Computed values

Formula & Space group & Functional & Remark & Result \\
\hline
CaCu5-type LaNi$_{5}$ & - & rev-vdW-DF2 & - & cell volume V 84.48 Å³; number of atoms in the cell 6; volume per atom 14.08 Å³ \\
Y3GaN4 & P3m1 & PBEsol & - & cell volume V 128.0 Å³; number of atoms in the cell 8 \\
Cu$_{2}$GaAlTe$_{4}$ & I$\bar{4}$ & MACE-MPA-0+D3(BJ) (machine-learned potential) & - & cell volume V (16 atoms) 434.0 Å³ \\
CaFePdGe$_{2}$ & I$\bar{4}$m2 & HSE06 & not the ground state & cell volume V (Z = 2) 185.2 Å³ \\
WRh$_{31}$ & Pm$\bar{3}$m & r2SCAN & - & cell volume V (Z = 1) 440.6 Å³; volume per atom 13.77 Å³ \\
CaAu$_{4}$In$_{2}$Sn & R$\bar{3}$m & HSE06 & - & cell volume V (hexagonal axes) 519.1 Å³; number of formula units Z 3 \\
Hg$_{3}$SeTe$_{2}$ & C222 & r2SCAN & - & cell volume V (12 atoms) 360.1 Å³; volume per atom 30.01 Å³ \\
B$_{5}$N$_{4}$P & Imm2 & PET-OMAD-S (machine-learned potential) & - & cell volume V 137.5 Å³; number of formula units Z 2; volume per atom 6.873 Å³ \\
Ti4Zn & Fmmm & PBEsol & - & cell volume V 318.6 Å³; number of formula units Z 4; volume per atom 15.93 Å³ \\
BaAu$_{2}$SnTe$_{3}$Se & P1 & PBEsol & - & cell volume V 253.4 Å³; number of formula units Z 1 \\
ZrIn6 & Fm-3m & PBEsol & - & cell volume V 690.1 Å³; number of atoms in the cell 28 \\
Zn$_{5}$S$_{3}$Se$_{2}$ & R$\bar{3}$m & PBEsol & - & cell volume V (hexagonal axes, 30 atoms) 503.2 Å³ \\
CuZn$_{2}$AlSe$_{4}$ & I$\bar{4}$ & r2SCAN & - & cell volume V (16 atoms) 354.6 Å³ \\
Hf$_{2}$Pd$_{9}$Cu & P4/mmm & r2SCAN & - & cell volume V 183.7 Å³; number of atoms in the cell 12 \\
B20 RuGe & P2$_{1}$3 & PBE+D3 & - & cell volume V (8 atoms) 113.2 Å³; volume per atom 14.15 Å³ \\
K$_{2}$(ClF$_{4}$)(HF$_{2}$) & P$\bar{1}$ & HSE06 & - & cell volume V 177.3 Å³; number of atoms in the cell 10 \\
TlGaAs2 & P4/mmm & PET-OMat-S (machine-learned potential) & - & cell volume V (4 atoms) 90.70 Å³ \\
ZrAuIn & P-43m & r2SCAN & - & cell volume V (Z = 4) 283.2 Å³; volume per atom 23.60 Å³ \\
CsPdTe2 & C2/m & r²SCAN+rVV10 & - & cell volume V 1162 Å³; number of formula units Z 8 \\
CsCl-type ZrRu & - & PET-OMATPES (a learned potential that was trained on r²SCAN), at its own relaxed structure and not DFT's & - & cell volume V 34.70 Å³; number of formula units Z 1; volume per atom 17.35 Å³ \\
MgSc$_{3}$CO$_{3}$ & Pm$\bar{3}$m & r2SCAN & - & cell volume V (8 atoms) 88.96 Å³; volume per atom 11.12 Å³ \\
CaBr$_{4}$ & P$\bar{1}$ & optB88-vdW & - & cell volume V 312.3 Å³; number of atoms in the cell 10 \\
BaMg$_{4}$CdP$_{4}$ & P$\bar{3}$m1 & r2SCAN & - & cell volume V (Z = 1) 225.8 Å³ \\
Y3CuSe6 & P-1 & LDA & - & cell volume V 232.6 Å³; number of atoms in the cell 10 \\
Au$_{3}$PTe$_{4}$ & I$\bar{4}$2m & r2SCAN & - & cell volume V (16 atoms) 473.9 Å³ \\
SnSTe & P6$_{3}$mc & r²SCAN+D3(BJ) & - & cell volume V (6 atoms) 162.8 Å³ \\
MnFePt2 & I-4m2 & r²SCAN+rVV10 & - & cell volume V (Z = 2) 114.0 Å³; volume per atom 14.24 Å³ \\
Lu$_{2}$Rh$_{2}$Sb & Immm & r2SCAN & - & cell volume V 201.2 Å³; number of formula units Z 2 \\
Sn$_{2}$SSe & Amm2 & LDA & - & cell volume V (8 atoms) 192.5 Å³; volume per atom 24.06 Å³ \\
alpha-RbN$_{3}$ & I4/mcm & r²SCAN+rVV10 & - & cell volume V 287.5 Å³; number of atoms in the cell 16; volume per atom 17.97 Å³ \\
W$_{2}$MoSi$_{4}$Ge$_{2}$ & C2 & r²SCAN+D3(BJ)-ATM & - & cell volume V (Z = 2) 247.7 Å³ \\
Cs$_{2}$NbBr$_{2}$I$_{4}$ & C2/m & r2SCAN & - & cell volume V 751.4 Å³; number of atoms in the cell 18 \\